formula & symmetry & functional & remark & result \\
\hline
CsLu3Zr2N6 & P-3m1 & r2SCAN & - & unit-cell volume (12 atoms) 173.6 Å³ \\
CaAu2Te2 & P-3m1 & LDA & - & unit cell volume 131.6 Å³; number of atoms in the cell 5 \\
Ca-Pt compound Ca₈Pt & Fm3̄m & SG4 & - & unit cell volume 1373 Å³; number of atoms in the cell 36 \\
indium aluminum arsenide (InAl₂As₃) & Imm2 & GFN1-xTB (tight binding) & - & volume of the unit cell 273.8 Å³; number of formula units Z 2 \\
lanthanum gold antimonide (LaAuSb) & P6₃mc & N12 & doubtful: it relaxed to a cell whose proportions differ from the given one's by over 8% & volume of the conventional unit cell (Z = 2) 152.5 Å³ \\
CsPdGa4Ge2 & P4/mmm & r2SCAN+rVV10 & - & unit-cell volume (Z = 1) 167.4 Å³; volume per atom 20.92 Å³ \\
InGaSTe & P-3m1 & HSE06+D3 & - & cell volume V 228.0 Å³; number of formula units Z 2 \\
Ga₂AlBP₄ & Amm2 & GFN1-xTB (tight binding) & - & unit cell volume (16 atoms) 313.5 Å³ \\
ZrV₃CN₃ & Amm2 & r2SCAN & - & volume of the conventional unit cell (Z = 2) 155.1 Å³ \\
WNF & P6̄2m & r2SCAN & - & unit-cell volume (9 atoms) 119.9 Å³; volume per atom 13.32 Å³ \\
Au2P2TeSe3 & P1 & rVV10 & - & unit cell volume 205.1 Å³; number of formula units Z 1 \\
Mg6RuIn2 & P-62m & MACE-MPA-0 (machine-learned potential) & - & unit cell volume (9 atoms) 190.4 Å³ \\
PbSi₃Ge₄ & P3m1 & PET-OMat-S (machine-learned potential) & - & conventional cell volume (Z = 1) 195.2 Å³ \\
Ru-Rh compound Ru₅Rh & C2/m & r2SCAN+rVV10 & - & volume of the conventional unit cell 322.0 Å³; number of atoms in the cell 24 \\
calcium scandium bismuth oxide (Ca₂ScBiO₆) & P2₁/c & HSE06 & - & volume of the conventional unit cell 255.6 Å³; number of atoms in the cell 20 \\
niobium manganese silicide (NbMnSi) & P6̄2m & SCAN & - & unit cell volume 127.9 Å³; number of atoms in the cell 9 \\
GeSiO₄ & F4̄3m & r2SCAN & - & volume of the unit cell 449.3 Å³; number of formula units Z 4 \\
Ta-Pt compound TaPt & P4/mmm & LDA & - & conventional cell volume 31.08 Å³; number of formula units Z 1 \\
grossite CaAl₄O₇ & - & LDA & - & volume of the unit cell (Z = 4) 578.4 Å³ \\
La4AlGe & F-43m & r2SCAN & - & cell volume 3037 Å³; number of atoms in the cell 96 \\
Rh-Pt-Al compound Rh₄PtAl₅ & P4/mmm & PBEsol & - & volume of the conventional unit cell (10 atoms) 133.8 Å³ \\
Al₂SbP & Ima2 & PBEsol & - & volume of the unit cell 787.1 Å³; number of atoms in the cell 32 \\
TaVO4 & P42 & r2SCAN+U & - & cell volume V 799.9 Å³; number of formula units Z 12 \\
lutetium aluminum zirconium oxide (LuAlZr₂O₇) & Imma & MACE-MPA-0 (machine-learned potential) & - & volume of the unit cell 547.0 Å³; number of atoms in the cell 44 \\